- triclinic AgP8I in P-1: r2SCAN mean effective mass m* of the heavier charge carrier 0.57 m0
- V2CP MAX phase: r2SCAN mass density 5.46 g/cm³, energy above the lowest-energy combination of other phases -21 meV per atom, E_coh 5.87 eV per atom, total density of states (TDOS) at EF 0.41 per eV per atom; vs observed: density = 5.38 g/cm³ (theoretical density from lattice parameters)
- hexagonal NbZrN2 in P-6m2: r2SCAN c-axis resistivity–mean free path product 8.444 10⁻¹⁶ Ω m²
- Pt in Fm-3m: PBEsol bulk modulus B 293 GPa; vs observed: bulk modulus = 282.7 GPa (298 K)